Calculated properties

YIn2Ga2 in I4/mmm by DFT (PBEsol) => softest optical mode frequency at q = 0 (negative if unstable) -50.86 cm⁻¹
Ce2SBr2 in R-3m by r2SCAN+rVV10 => barycentre of the filled part of the Br 4p band referenced to the Fermi energy -4.93 eV
BaHBrCl in Pm by DFT (PBEsol) => heat of formation -1.9 eV atom⁻¹
YCoGa5 in P4/mmm, +0.75% biaxial strain in the (001) plane by r2SCAN meta-GGA => a-axis lattice constant 4.215 angstrom, c-axis length 6.729 angstrom, density 6.897 g/cm^3, average distance from each atom to its closest neighbor 2.606 angstrom, shortest Y–X distance (X in the first shell) 2.974 angstrom, largest Y–ligand distance in the first coordination shell 2.980 angstrom [lab value: unstrained YCoGa5 (HoCoGa5 type, P4/mmm): a = 4.218, c = 6.805 Å]
C11H10O2 in P21 by HSE06 hybrid DFT => calculated lowest direct bandgap 3.57 eV, calculated E_g (with SOC) 3.34 eV
Ca4CN4 in Pnma, point defect O_N, Wyckoff position 4c at (0.5, 0.25, 0.62), growth conditions giving the defect its lowest formation energy by r2SCAN with HSE06 band edges => E_form at the VBM (q = +1) -1.37 eV
Cr9Ta4 in R-3m by r2SCAN meta-GGA => d ln M/d ln V 4.75, bulk modulus 221 GPa
Np3URb3S8 in R-3m by r2SCAN+rVV10 => hole effective density of states (Nv) at 300 K 6.2e+19 per cm³, energy separation to the next valence band of the same spin 0.00 eV, absolute energy difference between the majority- and minority-spin VBMs 2.25 eV
ZrCu2P2 in P-3m1, holes by r2SCAN + spin-orbit coupling (remark: The undoped crystal's own electrons and holes change the coefficient by 10 μV/K or more up to 10²¹ per cm³ at 300 K, up to 10²¹ at 600 K and up to 10²¹ at 900 K, and the second set's often at heavier doping and lower temperature too. Those values, of which some even have their sign reversed, hang on the overlap, and on giving electrons and holes the same relaxation time. r2SCAN can close a real gap. HSE06 gives these bands no gap) => thermopower at 300 K for a doping level of 1e+18 cm⁻³ -2 μV/K, thermopower at 300 K for a doping level of 1e+19 cm⁻³ -2 μV/K, thermopower at 300 K for a doping level of 1e+20 cm⁻³ -2 μV/K, thermopower at 300 K for a doping level of 1e+21 cm⁻³ 3 μV/K
In2AlLaO6 in R-3 by GW (G₀W₀@r2SCAN) => calculated lowest direct bandgap 4.448 eV
Al3ZnMg8Ag4Te16 in Pm by r2SCAN meta-GGA => density 4.53 g/cm^3, formation energy with respect to competing phases 32 meV per atom, cohesive energy 3.01 eV atom⁻¹, DOS at E_F 0.29 per eV per atom
SnNb4GeB2 in P-6m2 by r2SCAN meta-GGA => L* value 73, CIELAB a* 0.00, b* -4, chroma (C*_ab) 4